Q: What does DFT-r2SCAN give for ScZrFeGe2 (space group C2/m)?
A: The net magnetic moment is 0.00 μB per formula unit.

Q: What does DFT-r2SCAN give for Ba2YZrO6 (space group Fm-3m)?
A: The net magnetic moment is 1.0 μB/formula unit.

Q: What does DFT-HSE06 give for La2FeZnO6 (space group R-3) (remark: other calculations of this phase find no net moment)?
A: The total magnetic moment is 2.0 μB/formula unit.

Q: What does r²SCAN+U+rVV10 give for Fr4CoO4 (space group C2/m)?
A: The total spin moment is 0.00 μB per formula unit.

Task: estimate the DFT-r2SCAN result for ZnFe2S4 (space group Pmn21).
Answer: total magnetic moment per formula unit 0.00 Bohr magnetons

Task: estimate the DFT-r2SCAN result for LaFe5P3 (space group P4mm).
Answer: total magnetic moment 7.22 μB per formula unit

Task: estimate the DFT-HSE06 result for CaY2Te4 (space group P2/m).
Answer: net magnetic moment 0.00 μB per formula unit

Q: What does DFT-r2SCAN give for Ca4Sn3Ge (space group Pmm2)?
A: The total magnetic moment is 0.00 μB/formula unit.

Task: estimate the r²SCAN+D3 result for lacunar spinel GaV4Se8 (space group F-43m).
Answer: total spin moment per formula unit 5.00 μB

Task: estimate the DFT-r2SCAN result for CaMn2N2 (space group P-3m1).
Answer: total magnetic moment 0.00 μB per formula unit

Task: estimate the DFT-r2SCAN result for BaLu2HfO6 (space group R3).
Answer: total spin moment 0.00 μB per formula unit

Q: What does DFT-r2SCAN give for Mn3Ni4Al (space group I4/mmm)?
A: The total magnetic moment is 14.23 μB per formula unit.